Computed values

[PET-OMAD-S (machine-learned potential)] BaMgLi2V2O8 (space group P-3) (remark: without LO-TO splitting): highest phonon wavenumber at q = 0 (without LO–TO splitting) = 864 1/cm
[r2SCAN] TbOs2 (space group P63/mmc): Tb 5d partial density of states at the Fermi level per eV per Tb atom = 0.41, Os 5d partial density of states at the Fermi level per eV per Os atom = 1.17
[r²SCAN0] Ba3Lu4O9 (barium lutetium oxide) (space group No. 155): magnetic moment per atom = 0.0 μB per atom
[r2SCAN] Sr3CrTi2O9 (space group P-3m1): energy above the convex hull = 7 meV/atom, energy of cohesion = 6.12 eV per atom, mass density = 5.27 g/cc
[r²SCAN with HSE06 band edges] HoCuS2 (space group Pnma), Ho vacancy, in the growth that favours it most: E_form (EF at midgap) = 0.97 eV
[r²SCAN+SOC] DyCuOSe (space group No. 129): undoped electrical conductivity over relaxation time along the a axis at 900 K = 0.00025 ×10¹⁸ per Ω m s, σcc/τ at zero doping and T = 900 K = 0.00012 ×10¹⁸ per Ω m s
[r2SCAN] CePt4In intermetallic (space group No. 216), (111)-oriented surface, outermost layer a half layer of Ce, subsurface 3 Pt: electron work function = 2.7 eV
[r2SCAN] Hf4AuCdC2 (hafnium gold cadmium carbide) (space group No. 187): mass density = 12.88 g/cc, mean NN distance = 2.458 angstrom, lattice parameter a = 3.277 angstrom, lattice parameter c = 14.52 angstrom, mean distance between the cadmium site and the 12 closest atoms = 3.214 angstrom
[HSE06+SOC] ordered LiTa0.5Nb0.5O3 (space group No. 99), n-type carriers: Seebeck coefficient S at T = 300 K and doping concentration 1e+18 cm⁻³ = -537 uV/K, Seebeck coefficient S at T = 300 K and doping concentration 1e+19 cm⁻³ = -340 uV/K, Seebeck coefficient S at T = 300 K and doping concentration 1e+20 cm⁻³ = -156 uV/K, Seebeck coefficient S at T = 300 K and doping concentration 1e+21 cm⁻³ = -26 uV/K
[r²SCAN+U] Sr2Ni(BO3)2 (space group No. 12): occupation n_3d per Ni atom = 8.2, Ni 3d-band center vs. VBM (occupied states) = -2.50 eV, occupation n_2p per B atom = 1.0, B 2p-band center vs. VBM (occupied states) = -4.33 eV, occupation n_2p per O atom = 5.1, O 2p-band center vs. VBM (occupied states) = -2.61 eV
[r2SCAN] NiZnGa intermetallic (space group No. 38): hyperbolic bandwidth = 0.00 eV, mean interband ε″ (800–2500 nm) = 16
[r2SCAN] La8FeIn2 intermetallic (space group No. 12): distance between the nearest lanthanum and iron atoms = 2.59 angstrom, La–La nearest-neighbor distance = 3.06 angstrom, distance between the nearest lanthanum and indium atoms = 3.41 angstrom